Crystal  Symmetry  Theory  Remark  Total spin moment per formula unit [μB]
CoMgO2  R-3m  GGA-PBE  other calculations of this phase find no net moment  3.0